Compound; Symmetry; Theory; Remark; Piezoelectric charge constant (d21) [pC/N]; Piezoelectric charge constant (d22) [pC/N]; Piezoelectric charge constant (d23) [pC/N]; Piezoelectric charge constant (d24) [pC/N]; Piezoelectric charge constant (d25) [pC/N]; Piezoelectric charge constant (d26) [pC/N]
WCaON₂; #1; r²SCAN; signs depend on the cell's orientation; -7.2; 12.0; 0.2; -30.8; -8.1; -10.9